Calculated properties

Task: estimate the TASK result for MgZn2CdTe4 [Pm].
Answer: calculated band-gap energy 2.62 eV

Q: What does G0W0@r²SCAN give for K2Te [Fm-3m] (on the r2SCAN+rVV10 structure)?
A: The calculated band-gap energy is 4.02 eV.

Q: What does LAK give for Zn2HfO4 [Pbam]?
A: The calculated band-gap energy is 3.50 eV.

Q: What does r2SCAN give for Pt2AuSi4 [R-3m]?
A: The calculated band-gap energy is 0.00 eV.

Task: estimate the HSE06 result for La2ZnSi [Fm-3m].
Answer: calculated band-gap energy 0.00 eV

Q: What does HSE06 give for C10H8Cl2Cu2N2 [P-1]?
A: The calculated band-gap energy is 2.53 eV.

Q: What does HSE12+SOC give for Nb2WCN2 [Amm2]?
A: The calculated band-gap energy is 0.00 eV.

Task: estimate the PBEsol+DMFT result for Mn2C [I4/mcm] (fixed Mn2B cell).
Answer: calculated band-gap energy 0.00 eV

Q: What does r2SCAN give for silver carbonate [C2/c]?
A: The calculated band-gap energy is 0.69 eV.
Measurements on Ag2CO3 (monoclinic, P21/m) find a band gap of 2.5 eV.

Task: estimate the BEEF-vdW result for Ga3AlBAs5 [R3m] (fixed Ga3AlBP5 cell).
Answer: calculated band-gap energy 0.16 eV

Task: estimate the r²SCAN+D4 result for Cs2Ag2ThS4 [C2/m].
Answer: calculated band-gap energy 1.91 eV

Task: estimate the HSE06 result for Rb6PtTe2 [Immm].
Answer: calculated band-gap energy 2.80 eV

Task: estimate the BEEF-vdW result for gallium oxide [P6_3/mmc].
Answer: calculated band-gap energy 1.84 eV
In experiments on Ga2O3 (C2/m), the band gap is 4.9 eV (bulk).

Task: estimate the HSE06 result for MnO(SO4) [Pnma].
Answer: calculated band-gap energy 1.96 eV

Q: What does r2SCAN give for NaAgAl3Si [P4/nmm]?
A: The calculated band-gap energy is 0.00 eV.

Task: estimate the HSE06+D3 result for MnTe [F-43m].
Answer: calculated band-gap energy 2.77 eV
Experiment gives MnTe (zincblende, F-43m) a band gap of 3.2 eV (film, s-p bandgap, MBE epilayer, optical reflectance).